formula, symmetry, case, theory, result
indium metal, Fm3̄m, "(100) slab, In termination above In", DFT (r2SCAN), change in distance of the outermost In atoms from the slab midplane on relaxation -0.12 Å
Tl₃Sn₂TaS₆, C2/m, -, r²SCAN+rVV10, hole effective mass along [010] 0.12 mₑ; valence-band hole effective mass at an angle of 6° to a 0.20 mₑ; valence-band hole effective mass at an angle of 6° to the reciprocal axis c* 0.91 mₑ